Q: What does r²SCAN give for BaMgIn (C2/m)?
A: The R(450 nm) is 55 %, the R(550 nm) is 54 %, the R(633 nm) is 54 % and the R(650 nm) is 54 %.

Task: estimate the HSE result for the (010) surface of SrO2 (C2/c) (7.6 Å film).
Answer: E_surf 0.97 J/m^2